DFT results

formula  symmetry  method  result
Cu2Al2STe3  C2  LDA  mean atomic volume 23.8 A^3/atom
Rb₄Mg₄BiAs₃  I4mm  PBEsol  heat of formation -0.61 eV per atom
Ni₂ZnGe₂  P-3m1  r2SCAN  Ni–Ge nearest-neighbor distance 2.35 angstrom; Ni–Zn nearest-neighbor distance 2.48 angstrom
ordered Cs₀.₄Li₀.₆I  C2/m  r2SCAN+rVV10 shifted to the HSE06 gap  RI (long-wavelength limit) 1.83; electronic contribution to the dielectric constant 3.37; index of refraction at 589 nm 1.88; long-wavelength birefringence 0.009; birefringence Δn at 589 nm 0.011; constringence 27